- lithium aluminum telluride (P4$_{1}$2$_{1}$2, #92): DFT (r2SCAN) unit cell volume 501.4 Å³, number of atoms in the cell 16